DFT results

- Co3Ni2AgIn2 (R3m): r2SCAN+rVV10 (remark: another spin order may be lower) total spin moment per formula unit 6.28 μB